compound, symmetry, case, functional, remark, best focus (BF) difference between two pitches on the photomask [nm], thickness for OD 3 at 193 nm [nm], photomask dense-line image contrast [%], film refractive index at 193 nm, Im(ñ) of the film at 193 nm
CrIr3, "P-6m2, #187", gap: HSE06, an index that was given by hand, with an index that was given by hand, 9.2, 46, 92.8, 1.50, 2.36
CaLa2C, "P-3m1, #164", gap: HSE06, an index that was given by hand, with an index that was given by hand, 11.4, 122, 97.3, 1.10, 0.90